Within r2SCAN with HSE06 band edges, a vanadium substitutional on hafnium in BaHfN<sub>2</sub> [P4/nmm] is found to have an E(1+/0) - E<sub>VBM</sub> of 1.38 eV and an E<sub>CBM</sub> - E(1+/0) of 0.91 eV. Within r2SCAN with HSE06 band edges, Ru on Al's site in α-Al2O3 [R-3c] (remark: further charges may be stable) is found to have an E(1−/3−) - E<sub>VBM</sub> of 8.07 eV and an E<sub>CBM</sub> - E(1−/3−) of 0.02 eV. Interstitial H in BaTe4O9 [C2/c] was studied in r2SCAN with HSE06 band edges, where its E(1+/1−) - E<sub>VBM</sub> equals 2.60 eV and its E<sub>CBM</sub> - E(1+/1−) equals 1.70 eV. A fluorine antisite on the sulfur site in BaAgSF [P4/nmm] was studied in r2SCAN with HSE06 band edges (remark: further charges may be stable), where its E(1+/1−) - E<sub>VBM</sub> equals 1.43 eV and its E<sub>CBM</sub> - E(1+/1−) equals 1.09 eV. Within r2SCAN+rVV10 with HSE06 band edges, a nickel substitutional on magnesium in Sr<sub>2</sub>MgSb<sub>2</sub> [Cmc2<sub>1</sub>] is found to have an E(0/1−) - E<sub>VBM</sub> of 0.73 eV and an E<sub>CBM</sub> - E(0/1−) of 0.63 eV. Within HSE06 hybrid DFT, a holmium substitutional on bismuth in BaBiBS<sub>4</sub> [C2/m] (remark: 4f levels left out) is found to have an E(2+/0) - E<sub>VBM</sub> of 1.09 eV and an E<sub>CBM</sub> - E(2+/0) of 1.70 eV. A tungsten substitutional on hafnium complexed with an oxygen monovacancy in ordered Hf<sub>0.5</sub>Zr<sub>0.5</sub>O<sub>2</sub> [Pc] (alloy in an ordered configuration) was studied in HSE06 hybrid DFT, where its E(4+/3+) - E<sub>VBM</sub> equals 2.99 eV, its E<sub>CBM</sub> - E(4+/3+) equals 2.59 eV, its E(3+/2+) - E<sub>VBM</sub> equals 3.24 eV, its E<sub>CBM</sub> - E(3+/2+) equals 2.34 eV, its E(2+/1+) - E<sub>VBM</sub> equals 3.39 eV and its E<sub>CBM</sub> - E(2+/1+) equals 2.20 eV. Within r2SCAN meta-GGA, a boron substitutional on carbon complexed with an interstitial fluorine atom in 4H-silicon carbide [P6<sub>3</sub>mc] is found to have an E(2+/1+) - E<sub>VBM</sub> of -0.11 eV, an E(1+/0) - E<sub>VBM</sub> of 0.22 eV and an E(0/2−) - E<sub>VBM</sub> of 1.74 eV. Within HSE06 hybrid DFT, interstitial As in Al4Sb3As [P-43m] (remark: further charges may be stable) is found to have an E(1+/1−) - E<sub>VBM</sub> of 0.77 eV and an E<sub>CBM</sub> - E(1+/1−) of 0.67 eV. Within HSE06 hybrid DFT, C on O's site in Sn3O4 [P42/mbc] (site 8h at 0.1 0.62 0) (remark: further charges may be stable) is found to have an E(0/1−) - E<sub>VBM</sub> of 0.89 eV, an E<sub>CBM</sub> - E(0/1−) of 1.46 eV, an E(1−/2−) - E<sub>VBM</sub> of 1.23 eV and an E<sub>CBM</sub> - E(1−/2−) of 1.13 eV. Within r2SCAN meta-GGA, a tin substitutional on silicon in amorphous Si<sub>33.33</sub>O<sub>66.67</sub> (site-averaged) (remark: the same calculation in HSE06 failed its lab check; a learned potential made the glass) is found to have an E(1+/0) - E<sub>VBM</sub> of -0.34 eV, an E(0/1−) - E<sub>VBM</sub> of 4.54 eV, an E(1−/2−) - E<sub>VBM</sub> of 4.99 eV and an E(0/2−) - E<sub>VBM</sub> of 4.77 eV. Within HSE06 hybrid DFT, a titanium monovacancy in Rb<sub>2</sub>Cu<sub>2</sub>TiS<sub>4</sub> [P4<sub>2</sub>/mcm] is found to have an E(1−/2−) - E<sub>VBM</sub> of 1.69 eV, an E<sub>CBM</sub> - E(1−/2−) of 0.95 eV and an E(2−/3−) - E<sub>VBM</sub> of 2.42 eV. Within HSE06 hybrid DFT, a magnesium substitutional on gallium in ordered In<sub>0.125</sub>Ga<sub>0.875</sub>N [Cm] (crystallographic site 2a located at 0.09, 0, 0.67) (remark: further charges may be stable) is found to have an E(0/1−) - E<sub>VBM</sub> of 0.12 eV and an E<sub>CBM</sub> - E(0/1−) of 2.57 eV. A titanium antisite on the calcium site in Ca<sub>4</sub>TiN<sub>4</sub> [P-1] (atomic position 2i: 0.26, 0.77, 0.52) was studied in DD-RSH-CAM (remark: further charges may be stable), where its E(2+/1+) - E<sub>VBM</sub> equals 2.37 eV and its E<sub>CBM</sub> - E(2+/1+) equals 0.47 eV. A selenium monovacancy in CuAl<sub>3</sub>P<sub>2</sub>Se<sub>2</sub> [P-4m2] was studied in r2SCAN with HSE06 band edges, where its E(2+/0) - E<sub>VBM</sub> equals 0.16 eV, its E<sub>CBM</sub> - E(2+/0) equals 1.74 eV, its E(0/1−) - E<sub>VBM</sub> equals 1.14 eV, its E<sub>CBM</sub> - E(0/1−) equals 0.77 eV, its E(1−/2−) - E<sub>VBM</sub> equals 1.83 eV and its E<sub>CBM</sub> - E(1−/2−) equals 0.08 eV. Nb on Ti's site in orthorhombic Y2TiO5 [Pnma] was studied in HSE06 hybrid DFT, where its E(1+/0) - E<sub>VBM</sub> equals 4.12 eV, its E<sub>CBM</sub> - E(1+/0) equals 1.07 eV, its E(0/1−) - E<sub>VBM</sub> equals 5.07 eV and its E<sub>CBM</sub> - E(0/1−) equals 0.12 eV.